Simulation summary

Au2CsP (Cmcm, #63) / PBEsol / unit cell volume (Z = 4): 490.8 Å³
Ru2IrAg (C2/m) / PBEsol / cell volume V (8 atoms): 114.3 Å³
Ga4Ni4Ru3FeMn4 (P-43m, #215) / HSE06 (remark: doubtful) / conventional cell volume (16 atoms): 212.7 Å³
SnAlAgSe4 (I-4, #82) / r2SCAN+rVV10 / unit-cell volume (Z = 2): 373.8 Å³ / volume per atom: 26.70 Å³
Mg2PbSe2Te (P3m1, #156) / rMS-RPBEl / volume of the unit cell: 153.9 Å³ / number of atoms in the cell: 6
Al2TiCo2Ni (P-4m2, #115) / PBEsol / conventional cell volume: 172.0 Å³ / number of formula units Z: 2
Hg6S5Se (P-3m1, #164) / PBEsol / volume of the unit cell (Z = 1): 249.6 Å³
AuCuGe (Pnma, #62) / r2SCAN / unit cell volume (Z = 4): 197.6 Å³
BiSbSTe2 (R3m, #160) / PBE+D3(BJ) / unit cell volume (hexagonal axes, Z = 3): 441.1 Å³
Zn3Mg3Te5Se (P31m, #157) / PBEsol / volume of the unit cell: 353.7 Å³ / number of atoms in the cell: 12 / volume per atom: 29.47 Å³
Ni2Gd5 (C2/c, #15) / r2SCAN / volume of the conventional unit cell (Z = 4): 734.7 Å³ / volume per atom: 26.24 Å³
ZnRhZr2 (Fm-3m, #225) / PET-OMAD-S (machine-learned potential) / conventional cell volume: 281.9 Å³ / number of formula units Z: 4 / volume per atom: 17.62 Å³
ScY2Mg3 (P4/mmm, #123) / r2SCAN / volume of the unit cell (Z = 1): 157.6 Å³
Zn3LaSi2 (P6/mmm, #191) / PET-OMat-S (machine-learned potential) / volume of the unit cell: 111.5 Å³ / number of atoms in the cell: 6
Hg2MgSe3 (Imm2, #44) / r2SCAN+rVV10 / volume of the unit cell (Z = 2): 335.3 Å³ / volume per atom: 27.94 Å³
AlRh2Ti (P4/mmm, #123) / PET-MAD-S 1.6 (machine-learned potential) (remark: doubtful: it relaxed to a cell whose proportions differ from the given one's by over 8%) / cell volume V (4 atoms): 56.74 Å³